V₄CrFe (P4/mmm, tetragonal), (001) in-plane biaxial strain of +1% by PBEsol+DMFT -> electronic heat capacity coefficient γ 11.490 mJ/(mol K²)
CuNi₄Zn₅ (P4/mmm, tetragonal) by PBEsol+DMFT -> electronic heat capacity coefficient γ 8.98 mJ/(mol K²)
Ba₂PtNiZn₆ (Fm3̄m, cubic) by PBEsol+DMFT -> electronic heat capacity coefficient γ 12.82 mJ/(mol K²)
Nb₄W₅ (I4/mmm, tetragonal), +1.2% uniaxial deformation along [110] by PBEsol+DMFT -> electronic heat capacity coefficient γ 12.303 mJ/(mol K²)
Nb4CrCuB4 (P4/m) by PBEsol+DMFT -> electronic heat capacity coefficient γ 6.27 mJ/(mol K²)
Zr₄HfTaMo₂C₈ (C2/m, monoclinic), (001) in-plane biaxial strain of -1% by PBEsol+DMFT -> electronic heat capacity coefficient γ 13.09 mJ/(mol K²)
MgIr₂CoC (P4/mmm, tetragonal) by PBEsol+DMFT -> electronic heat capacity coefficient γ 14.335 mJ/(mol K²)
CoPt₃Ni₄ (P4/mmm, tetragonal) by PBEsol+DMFT -> electronic heat capacity coefficient γ 110.64 mJ/(mol K²)
TiVAs (P4/nmm, tetragonal) by PBEsol+DMFT -> electronic heat capacity coefficient γ 7.383 mJ/(mol K²)
NbIr2 (I4/mmm) by PBEsol+DMFT -> electronic heat capacity coefficient γ 9.804 mJ/(mol K²)
1T-TiSe2 (P-3m1) by PBEsol+DMFT -> electronic heat capacity coefficient γ 1.719 mJ/(mol K²)
La₂NiZnB (P4/mmm, tetragonal) by PBEsol+DMFT -> electronic heat capacity coefficient γ 10.880 mJ/(mol K²)
TiWP₂ (P3̄m1, trigonal) by PBEsol+DMFT -> electronic heat capacity coefficient γ 4.728 mJ/(mol K²)
CoPdP (P4/nmm, tetragonal) by PBEsol+DMFT -> electronic heat capacity coefficient γ 1.758 mJ/(mol K²)
Ta₃W₂Ru (P4/mmm, tetragonal) by PBEsol+DMFT -> electronic heat capacity coefficient γ 7.860 mJ/(mol K²)
BaPd₂SnSb (P2₁/m, monoclinic) by PBEsol+DMFT -> electronic heat capacity coefficient γ 6.090 mJ/(mol K²)